* Ca24Hf3IrO32 (space group No. 221): DFT-r2SCAN volume of the conventional unit cell (Z = 1) 858.6 Å³, volume per atom 14.31 Å³
* AuSbF4 (space group No. 65): r2SCAN+D3(BJ) unit cell volume (Z = 2) 214.2 Å³, volume per atom 17.85 Å³